First-principles data

When BiGaSeO6 (P312) is calculated with MS2, the hole effective mass mh* harmonically averaged over directions is 0.529 m_0. We ran r²SCAN on CsBaCO3F (P-6m2) (remark: doubtful) and found that its hole effective mass mh* harmonically averaged over directions is 4.894 m_0. When YAlTa2O8 (I-4) is calculated with TPSS (remark: doubtful), the hole effective mass mh* harmonically averaged over directions is 1.876 m_0. We ran r2SCAN+rVV10 on Pb3SrNb2O9 (P-3m1) (remark: doubtful) and found that its hole effective mass mh* harmonically averaged over directions is 0.639 m_0. We ran r²SCAN on Ga2AlBAs4 (R3m) and found that its hole effective mass mh* harmonically averaged over directions is 0.143 m_0. We ran PBEsol on BePbZn2S4 (I-42m) and found that its hole effective mass mh* harmonically averaged over directions is 0.511 m_0, its single-crystal elastic constant C11 is 107.9 GPa, its single-crystal elastic constant C12 is 60.11 GPa, its single-crystal elastic constant C13 is 58.74 GPa and its single-crystal elastic constant C33 is 53.19 GPa. We ran LDA on Ba2ZnO3 (Pnma) and found that its hole effective mass mh* harmonically averaged over directions is 1.384 m_0. We ran mBJ on alpha-oxygen (O) (at 3 GPa) (remark: doubtful) and found that its hole effective mass mh* harmonically averaged over directions is 6.055 m_0. When chalcopyrite ZnSiP2 (I-42d) (+1.6% biaxial strain in the (001) plane) is calculated with mBJ, the hole effective mass mh* harmonically averaged over directions is 0.364 m_0. Experiment gives unstrained ZnSiP2 (I-42d) a hole mass of 0.4 m_e. When NaPuCO5 (P63/mmc) (+1.2% biaxial strain in the (11-20) plane) is calculated with PBEsol (remark: doubtful), the hole effective mass mh* harmonically averaged over directions is 9.066 m_0. We ran GLLB-SC on Ge3Cl2Br4 (P-3m1) (+2.4% biaxial strain in the (0001) plane) and found that its hole effective mass mh* harmonically averaged over directions is 1.411 m_0. When ZnLuAlTe4 (I-4) is calculated with r²SCAN, the hole effective mass mh* harmonically averaged over directions is 1.611 m_0.